DFT results

hexagonal NiNb3S6 (P6322) (double counting: fixed, bands: pbesol, kelvin: 600) was studied in PBEsol+DMFT at 600 K with a fixed double counting, where its minimum of the magnetic-ion character at the VBM and at the CBM (DMFT, 0 if gapless or if the gap is set by a wide band) equals 0.00 %.